First-principles data

When the Ag_{Cu} defect in stannite Cu2CdGeSe4 (1 out of 8) is calculated with r2SCAN, the theoretical energy separation between the highest filled and lowest empty states is 0.146 eV.
We ran r²SCAN+rVV10 on Mo substituting for Ge in post-perovskite MgGeO3 in Cmcm (1 in 6) and found that its theoretical energy separation between the highest filled and lowest empty states is 0.705 eV.
We ran DD-RSH-CAM on the Mo_{Si} defect in CdI2-type SiS2 (1 out of 9) and found that its theoretical energy separation between the highest filled and lowest empty states is 1.464 eV, its total spin magnetic moment of the cell is 2 μ_B and its largest on-site spin moment is 1.476 μ_B.
When the Au_{Si} defect (6-fold site) in benitoite-type BaSi4O9 (1 out of 8) is calculated with PBE0, the theoretical energy separation between the highest filled and lowest empty states is 3.025 eV, the total spin magnetic moment of the cell is 1 μ_B and the largest on-site spin moment is 0.431 μ_B.
We ran HISS on kesterite Cu2ZnSnSe4 in No. 82 and found that its theoretical energy separation between the highest filled and lowest empty states is 1.413 eV.
When Cd2Hg3Se3Te2 in No. 8 is calculated with PBEsol+D3(BJ), the theoretical energy separation between the highest filled and lowest empty states is 0.000 eV.
We ran HSE06 on Ga3Al5N7P in P3m1 and found that its theoretical energy separation between the highest filled and lowest empty states is 0.000 eV.